First-principles data

[r²SCAN with HSE06 band edges] ZnCdS2 [#26], S on the Zn site (remark: further charges may be stable): (2+/+) defect level above the top of the valence band = 0.35 eV, (2+/+) defect level below the bottom of the conduction band = 2.26 eV, (+/0) defect level above the top of the valence band = 0.60 eV, (+/0) defect level below the bottom of the conduction band = 2.01 eV, (0/2−) defect level above the top of the valence band = 1.69 eV, (0/2−) defect level below the bottom of the conduction band = 0.92 eV
[HSE06] low quartz (SiO2), Mg substitutional on Si next to an interstitial K atom (remark: the host may rearrange around Mg_Si–K_i(-3); Mg_Si–K_i(-3) may not be converged; at or just beyond a band edge in HSE06): (−/3−) defect level above the top of the valence band = 7.87 eV, (−/3−) defect level below the bottom of the conduction band = -0.08 eV
[r²SCAN with HSE06 band edges] CdK2O2 [#60], K self-interstitial: (+/0) defect level above the top of the valence band = 2.67 eV, (+/0) defect level below the bottom of the conduction band = 0.06 eV
[r²SCAN with HSE06 band edges] Al2CS [#122], S on the C site (remark: further charges may be stable): (2+/+) defect level above the top of the valence band = 2.34 eV, (2+/+) defect level below the bottom of the conduction band = 0.18 eV, (+/0) defect level above the top of the valence band = 2.48 eV, (+/0) defect level below the bottom of the conduction band = 0.05 eV
[HSE06] NbK3Se4 [#62], Mo substitutional on Nb: (+/0) defect level above the top of the valence band = 1.23 eV, (+/0) defect level below the bottom of the conduction band = 1.43 eV, (0/−) defect level above the top of the valence band = 2.06 eV, (0/−) defect level below the bottom of the conduction band = 0.59 eV
[PBE0] β-Ga2O3 [#12], N substitutional on O next to a Ti substitutional on Ga (remark: N_O–Ti_Ga(+4) may not be converged): (4+/2+) defect level above the top of the valence band = 0.93 eV
[r2SCAN] Hf16.67Si16.67O66.67 glass, interstitial Pt atom, averaged over sites (remark: the same calculation in HSE06 failed its lab check; a learned potential made the glass): (3+/2+) defect level above the top of the valence band = -0.27 eV, (2+/+) defect level above the top of the valence band = 1.53 eV, (+/0) defect level above the top of the valence band = 1.61 eV, (0/−) defect level above the top of the valence band = 3.52 eV, (2+/0) defect level above the top of the valence band = 1.57 eV
[HSE06] alpha-GaN, interstitial F atom: (+/−) defect level above the top of the valence band = 0.68 eV, (+/−) defect level below the bottom of the conduction band = 2.52 eV